Computed values

At the r2SCAN+rVV10 level, La5IrAu2 (space group Pbam, #55) shows a total magnetic moment per formula unit of 0.00 μB.

At the r2SCAN+U level, Li4Ni3Ti5O16 (space group P21, #4) (remark: the magnetic order is undecided) shows a net magnetic moment of 4.00 μB/formula unit.